{"compound": "PbAcClF₄", "space_group": "R3m, #160", "method": "r²SCAN+rVV10", "total magnetic moment [μB/formula unit]": 0.00}
{"compound": "NbMnSi", "space_group": "P-62m", "method": "HSE06", "remark": "the magnetic order is undecided", "magnetic moment per formula unit [μB]": 3.29}
{"compound": "CaAgP", "space_group": "P6₃/mmc, #194", "method": "HSE06", "magnetic moment [μB/formula unit]": 0.00}
{"compound": "vanadium tribromide", "space_group": "C2/c, #15", "method": "r²SCAN+U+rVV10", "magnetic moment [μB per formula unit]": 0.00}
{"compound": "LiAg₃Mn₂O₆", "space_group": "C2/m, #12", "method": "r²SCAN+U", "net moment [μB/formula unit]": 0.00}
{"compound": "iron monosilicide", "space_group": "Pm3̄m, #221", "method": "r2SCAN", "magnetic moment per formula unit [μB]": 0.00}
{"compound": "Gd₂Rh₁₅Ga₂C₃", "space_group": "R3̄m, #166", "method": "PBE+U", "remark": "another spin order may be lower", "total spin moment [μB/formula unit]": 14.1}
{"compound": "rock-salt tin(II) selenide", "method": "r²SCAN+rVV10", "net magnetic moment [μB/formula unit]": 0.00}
{"compound": "Ca2FeNbO6", "space_group": "P4/mmm", "method": "LAK", "remark": "another spin order may be lower", "magnetic moment per formula unit [μB]": 4.86}
{"compound": "Mn₈AlSi₁₅O₄₀", "space_group": "P1, #1", "method": "r²SCAN+U", "remark": "the magnetic order is undecided", "magnetic moment [μB per formula unit]": 19.00}
{"compound": "ScCrN2", "space_group": "R-3m", "method": "r2SCAN", "total spin moment per formula unit [μB]": 0.00}
{"compound": "La₂MgSiN₄", "space_group": "P2₁/m, #11", "method": "r²SCAN+rVV10", "total magnetic moment [μB/formula unit]": 0.00}
{"compound": "MoMn", "space_group": "Cmmm, #65", "method": "PBEsol", "remark": "another spin order may be lower", "net magnetic moment [μB/formula unit]": 1.32}
{"compound": "MnFe₂Pt₉", "space_group": "P4/mmm, #123", "method": "MS2", "magnetic moment per formula unit [μB]": 13.1}
{"compound": "CrCuSeTe", "space_group": "P3m1, #156", "method": "HSE06", "net moment per formula unit [μB]": 3.0}
{"compound": "Y₂HfSi", "space_group": "C2/m, #12", "method": "r2SCAN", "total spin moment per formula unit [μB]": 0.01}
{"compound": "BaSrYAlO₅", "space_group": "Ima2, #46", "method": "PBE0", "net magnetic moment [μB per formula unit]": 0.00}
{"compound": "Na₂Hg₃In", "space_group": "P6̄m2, #187", "method": "r²SCAN+rVV10", "net magnetic moment [μB/formula unit]": 0.00}
{"compound": "NaFeInF6", "space_group": "P42nm", "method": "r²SCAN+U", "net moment [μB/formula unit]": 0.00}
{"compound": "KAgO", "space_group": "Cmme, #67", "method": "r2SCAN", "net magnetic moment per formula unit [μB]": 0.00}
{"compound": "TiCo6Ge5", "space_group": "Cmmm", "method": "HSEsol", "remark": "another spin order may be lower", "magnetic moment [μB/formula unit]": 6.24}
{"compound": "Zn3Y2Mn", "space_group": "P4/mmm", "method": "OFR2", "remark": "another spin order may be lower", "total magnetic moment per formula unit [μB]": 3.18}
{"compound": "Ti₂Si₂O₇", "space_group": "C2/m, #12", "method": "r²SCAN+U", "total magnetic moment per formula unit [μB]": 0.00}
{"compound": "Si8B2As4O25", "space_group": "R3", "method": "r²SCAN+rVV10", "magnetic moment [μB per formula unit]": 0.00}
{"compound": "Ta₃Mn₃N", "space_group": "I4₁md, #109", "method": "r2SCAN", "remark": "the magnetic order is undecided", "magnetic moment [μB/formula unit]": 2.64}
{"compound": "Tl2CrCl4", "space_group": "Cmce", "method": "r²SCAN+U", "remark": "the magnetic order is undecided", "total magnetic moment per formula unit [μB]": 4.00}
{"compound": "V₄WO₁₃", "space_group": "Pmm2, #25", "method": "PBEsol", "total magnetic moment per formula unit [μB]": 0.00}
{"compound": "Mg3AsN", "space_group": "Pnma", "method": "r2SCAN", "magnetic moment per formula unit [μB]": 0.00}
{"compound": "Ti₄Fe₃Cu", "space_group": "Im3̄m, #229", "method": "r2SCAN", "net moment per formula unit [μB]": 0.4}
{"compound": "LaMn₂Ga₂", "space_group": "I4/mmm, #139", "method": "LDA", "remark": "not the ground state", "total magnetic moment [μB per formula unit]": 4.30}
{"compound": "TiSiCSn", "space_group": "Pmm2, #25", "method": "rSCAN", "remark": "another spin order may be lower", "total spin moment per formula unit [μB]": 1.47}
{"compound": "ZnTeO₄", "space_group": "P4/m, #83", "method": "PBEsol", "total spin moment [μB per formula unit]": 0.00}